## B20 NiSi [P213]
OFR2 results
electronic density of states near the Fermi level (within about 0.2 eV): 0.330 states/eV per atom